Calculated properties

| Formula | Symmetry | Case | Method | Remark | Result |
|---|---|---|---|---|---|
| Mg2CoZn | Imm2 | - | r2SCAN + spin-orbit coupling | - | orbital moments (spins along c, Co) 0.070 μB |
| cubic CdSe(110)/tetragonal AlInAs2(112) [zincblende (110)] stack, fit 2 | - | - | r2SCAN+rVV10 | - | work of separation 1.30 J/m²; shortest distance across 2.44 Å; interface dipole -0.02 eV |
| orthorhombic Zr2WO4(PO4)2 | - | Zr interstitial, optimal growth conditions for forming the defect | r2SCAN with HSE06 band edges | further charges may be stable | formation energy with Fermi level at valence band top (charge +4) -8.14 eV; formation energy with Fermi level at valence band top (charge +3) -4.91 eV |
| Ge(SO4)2 | C2/c | at T = 300 K | r2SCAN+rVV10 | - | median speed (heat carriers along the worst direction) 1.4 km/s; median lifetime (heat carriers along the worst direction) 8.5 ps |